Li2ICl in P4/mmm | PBE (remark: doubtful: the cell and its end members may not have kept one structure) | LiCl–LiI mixing energy (Fm-3m endmembers as reference) 74.80 meV/atom